Simulation summary

ZrP2S6 [P4_2/m], (201) slab, top layer S, then S
functional: DFT (r2SCAN)
outer atoms move out from slab middle (S): -0.20 Å